## orthorhombic La2Ge9 (Pmmn)
DFT (r2SCAN) results
conventional cell volume (Z = 2): 492.8 Å³

## tetragonal Ag2MgSiTe4 (I-42m)
r²SCANh results
conventional cell volume: 499.2 Å³
number of atoms in the cell: 16

## TaSi (Pnma)
MACE-MPA-0 (machine-learned potential) results
conventional cell volume: 120.5 Å³
number of atoms in the cell: 8
volume per atom: 15.06 Å³

## hexagonal SrCaMg4 (P6_3mc)
DFT-PBE results
conventional cell volume (12 atoms): 357.5 Å³

## monoclinic TiVGe2Si2 (C2)
DFT-PBEsol results
conventional cell volume (Z = 2): 167.6 Å³
volume per atom: 13.97 Å³

## orthorhombic CdInSbTe (Pmn2_1)
DFT (r2SCAN) results
conventional cell volume: 282.2 Å³
number of formula units Z: 2
volume per atom: 35.27 Å³

## Ir2PdAl3 (P4/mmm)
DFT-PBEsol results
conventional cell volume: 81.89 Å³
number of atoms in the cell: 6

## trigonal Pd2In3 (P-3m1)
rVV10 results
conventional cell volume: 106.4 Å³
number of formula units Z: 1
volume per atom: 21.29 Å³